Task: estimate the MACE-MPA-0 (machine-learned potential) result for Ba2IrHgN (space group P4/mmm).
Answer: unit-cell volume (Z = 1) 139.2 Å³

Task: estimate the r²SCAN result for RuGeSi (space group P4/nmm).
Answer: unit-cell volume 90.87 Å³ and number of formula units Z 2

Task: estimate the HSE result for Cu2TlAlOSe3 (space group P1).
Answer: unit-cell volume 164.3 Å³ and number of atoms in the cell 8

Task: estimate the GGA-PBE result for SmZnSi (space group P4/nmm).
Answer: unit-cell volume 126.1 Å³ and number of formula units Z 2

Q: What does r²SCAN give for ordered Sn0.75Ge0.25 (space group P-4m2)?
A: The unit-cell volume is 128.2 Å³ and the number of atoms in the cell is 4.

Q: What does r²SCAN give for CdZn2Se3 (space group Imm2)?
A: The unit-cell volume is 295.2 Å³, the number of formula units Z is 2 and the volume per atom is 24.60 Å³.

Q: What does GGA-PBEsol give for Ba3La4Se9 (space group R3)?
A: The unit-cell volume (hexagonal axes, 48 atoms) is 1668 Å³ and the volume per atom is 34.76 Å³.

Task: estimate the r²SCAN result for Li2UV2S6 (space group C2/m).
Answer: unit-cell volume (Z = 2) 416.7 Å³

Q: What does r2SCAN+rVV10 give for VMoO2F4 (space group I4/m)?
A: The unit-cell volume is 216.8 Å³ and the number of atoms in the cell is 16.

Q: What does PET-OMat-S (machine-learned potential) give for perovskite KZnF3 (space group Pm-3m)?
A: The unit-cell volume is 70.47 Å³ and the number of atoms in the cell is 5.

Task: estimate the GGA-PBEsol result for half-Heusler TiIrAs (space group F-43m).
Answer: unit-cell volume 203.1 Å³ and number of atoms in the cell 12

Q: What does MACE-MPA-0+D3(BJ) (machine-learned potential) give for ordered Mg0.5Zn0.5O (space group R-3m)?
A: The unit-cell volume (hexagonal axes, 12 atoms) is 115.5 Å³.

Q: What does GGA-PBEsol give for PtPdNi2Si2Ge2 (space group Pm)?
A: The unit-cell volume is 111.5 Å³ and the number of formula units Z is 1.

Task: estimate the HSEsol result for Ir2TiAl4 (space group R-3m).
Answer: unit-cell volume (hexagonal axes) 314.8 Å³ and number of atoms in the cell 21

Q: What does PET-MAD-S 1.6 (machine-learned potential) give for HfTi4N (space group C2/c)?
A: The unit-cell volume is 381.7 Å³, the number of atoms in the cell is 24 and the volume per atom is 15.90 Å³.

Q: What does rev-vdW-DF2 give for alpha-MnS?
A: The unit-cell volume (Z = 4) is 130.3 Å³.

Q: What does HSE06+D3 give for NaN3 (space group P4/mbm)?
A: The unit-cell volume (8 atoms) is 101.4 Å³.

Q: What does r2SCAN+D3(BJ) give for Nb10Se3O (space group Amm2)?
A: The unit-cell volume is 501.6 Å³ and the number of formula units Z is 2.

Q: What does PET-MAD-S 1.6 (machine-learned potential) give for RuZn7 (space group Fm-3m)?
A: The unit-cell volume is 441.2 Å³ and the number of atoms in the cell is 32.

Task: estimate the PET-MAD-S 1.6 (machine-learned potential) result for AuIn2 (space group Fm-3m).
Answer: unit-cell volume 284.1 Å³, number of formula units Z 4 and volume per atom 23.68 Å³

Task: estimate the GGA-PBEsol result for Pt3O4 (space group Pm-3n).
Answer: unit-cell volume 173.2 Å³ and number of formula units Z 2

Task: estimate the PBE+D3(BJ) result for GeSi5C5Sn (space group Pm).
Answer: unit-cell volume 148.5 Å³ and number of atoms in the cell 12

Q: What does r2SCAN+rVV10 give for La2S3 (space group R-3c)?
A: The unit-cell volume (hexagonal axes, 30 atoms) is 881.7 Å³ and the volume per atom is 29.39 Å³.

Q: What does revPBE give for PtPdSi2 (space group Pmn21)?
A: The unit-cell volume is 123.8 Å³, the number of formula units Z is 2 and the volume per atom is 15.47 Å³.

Task: estimate the r²SCAN result for MnPt2 (space group Pnma).
Answer: unit-cell volume (12 atoms) 179.3 Å³ and volume per atom 14.94 Å³

Task: estimate the OFR2 result for MgLa2Y (space group I-4m2).
Answer: unit-cell volume 250.5 Å³, number of atoms in the cell 8 and volume per atom 31.31 Å³

Q: What does PET-OMat-S (machine-learned potential) give for LuInSe2 (space group R-3m)?
A: The unit-cell volume (hexagonal axes) is 334.6 Å³, the number of atoms in the cell is 12 and the volume per atom is 27.89 Å³.

Task: estimate the GGA-PBEsol result for BaAu2SiO3Se (space group P1).
Answer: unit-cell volume 152.8 Å³ and number of formula units Z 1

Task: estimate the GGA-PBE result for TaSi5C6 (space group P31m).
Answer: unit-cell volume (12 atoms) 133.1 Å³

Q: What does r²SCAN give for W3B2C2 (space group P63/mmc)?
A: The unit-cell volume is 140.8 Å³ and the number of atoms in the cell is 14.

Q: What does r2SCAN+rVV10 give for Bi2AlS4I (space group C2/m)?
A: The unit-cell volume (Z = 2) is 408.8 Å³.

Q: What does vdW-DF2 give for In7AlP3Sb5 (space group P3m1)?
A: The unit-cell volume is 564.6 Å³ and the number of atoms in the cell is 16.